First-principles data

We ran GGA-PBEsol on a neutral gallium monovacancy (site 1 of 4) in InGa₄P₂Sb₃ [R3m] (simulation box of 30 atoms) and found that its average displacement of first-nearest-neighbor atoms away from the defect site is -0.407 Å and its maximum change in position of a host atom is 0.414 Å.